- rhombohedral PbSi5C4Ge2 (R3, rhombohedral): MACE-MPA-0 (machine-learned potential) unit cell volume (hexagonal axes, 36 atoms) 537.9 Å³, volume per atom 14.94 Å³
- monoclinic Ta6C5 (C2/m, monoclinic): SevenNet-l3i5 (machine-learned potential) unit cell volume (Z = 2) 268.2 Å³, volume per atom 12.19 Å³
- hexagonal CuIn (P6/mmm, hexagonal): HSEsol unit cell volume 108.3 Å³, number of formula units Z 3
- Ca3ScAlSiS8 (Pc): r²SCAN unit cell volume 671.7 Å³, number of formula units Z 2
- rhombohedral LaYAlScO6 (R3, rhombohedral): GGA-PBEsol unit cell volume (hexagonal axes, Z = 3) 414.4 Å³
- tetragonal B7N6As (I-4m2, tetragonal): GFN1-xTB (tight binding) unit cell volume (Z = 2) 197.7 Å³
- orthorhombic BaIrGa4 (Pmma, orthorhombic): r²SCAN unit cell volume 254.9 Å³, number of atoms in the cell 12
- Nb4BC4 (P3m1): r²SCAN unit cell volume (Z = 1) 94.14 Å³
- tetragonal Ce3ZrO8 (P4/mmm, tetragonal): r²SCAN unit cell volume 153.2 Å³, number of formula units Z 1, volume per atom 12.77 Å³
- K2CO3 (P63/mmc): GGA-PBEsol unit cell volume (12 atoms) 196.1 Å³
- InGa3P3As (Cm): optB88-vdW unit cell volume 373.4 Å³, number of formula units Z 2, volume per atom 23.34 Å³
- hexagonal Ti6AlSiC4 (P-6m2, hexagonal): GGA-PBEsol unit cell volume 145.1 Å³, number of formula units Z 1
- monoclinic PbCdSn2Se4 (C2/m, monoclinic): r2SCAN+rVV10 unit cell volume (16 atoms) 423.1 Å³
- orthorhombic Mg2CrSO8 (Amm2, orthorhombic): LDA unit cell volume 266.0 Å³, number of formula units Z 2
- CdHgO2 (P4/mmm): PET-OMat-S (machine-learned potential) unit cell volume 57.49 Å³, number of atoms in the cell 4, volume per atom 14.37 Å³
- hexagonal Mg2Ni3Pt (P63/mmc, hexagonal): r²SCAN unit cell volume (12 atoms) 165.0 Å³
- tetragonal Cu6Al19Se32 (P-42m, tetragonal): r²SCAN unit cell volume (57 atoms) 1333 Å³
- MgCuLa (P-62m): HSEsol+SOC unit cell volume (9 atoms) 219.6 Å³
- Mn6In2CN (P4/mmm): GGA-PBEsol unit cell volume (10 atoms) 113.2 Å³
- TiGe2 (P6222): r²SCAN unit cell volume (9 atoms) 142.1 Å³, volume per atom 15.79 Å³
- zinc blende PbSe: GGA-PBEsol unit cell volume 312.5 Å³, number of atoms in the cell 8
- orthorhombic La7Ru2Ge2 (Imm2, orthorhombic): r²SCAN unit cell volume (22 atoms) 627.9 Å³
- Ga3AlNAs3 (P3m1): SevenNet-0 (machine-learned potential) unit cell volume 166.8 Å³, number of atoms in the cell 8
- tetragonal Rb2Ba2AsSb (P4mm, tetragonal): PBEsol+D3(BJ) unit cell volume 251.8 Å³, number of atoms in the cell 6, volume per atom 41.96 Å³
- triclinic As8P8Te4 (P-1, triclinic): r²SCAN unit cell volume (20 atoms) 569.0 Å³
- Hf2MoN3 (Immm): PET-OMat-S (machine-learned potential) unit cell volume 134.4 Å³, number of atoms in the cell 12
- monoclinic Y4CuO7 (C2/m, monoclinic): r2SCAN+rVV10 unit cell volume 305.5 Å³, number of formula units Z 2
- rhombohedral TaW2N3 (R32, rhombohedral): r²SCAN unit cell volume (hexagonal axes) 187.7 Å³, number of formula units Z 3
- orthorhombic ZrTa2Si6 (C222, orthorhombic): r²SCAN unit cell volume (Z = 2) 270.9 Å³
- trigonal In2Ga4As5Sb (P3m1, trigonal): GFN1-xTB (tight binding) unit cell volume 306.9 Å³, number of formula units Z 1
- monoclinic Au2CuAgGe8P8 (P2, monoclinic): r²SCAN unit cell volume (Z = 1) 380.7 Å³
- wurtzite MgSe (P63mc, hexagonal): MACE-MPA-0+D3(BJ) (machine-learned potential) unit cell volume 104.4 Å³, number of formula units Z 2